Computed values

r²SCAN+rVV10 gives monolayer WSi2N4 on Sb(01-12) a work per unit area to rigidly separate the interface of 0.307 J/m², a sheet-to-surface distance of 3.52 Å, a contact work function of 4.13 eV and a vacuum level shift on adding the 2D layer of -0.225 eV.
PBEsol predicts that trigonal Ir₂CoNiSi₂ (space group P3m1) has a calculated E_gap of 0.00 eV.
r²SCAN+rVV10 predicts that tetragonal In₂Se₃ (space group I4₁md) has a distance between the nearest indium and selenium atoms of 2.53 Å.
r²SCAN gives trigonal SrPuIrO₆ (space group P3̄1c) a hole effective mass mh* in the (001) plane of 3.9 m0 and a c-axis hole mass mh,c of 5.9 m0.